Simulation summary

With DFT-r2SCAN, we obtain for a Ge(As) center in Cs2Th(AsO4)2 (I41/amd, No. 141) a RT width of the acceptor PL band of 0.74 eV.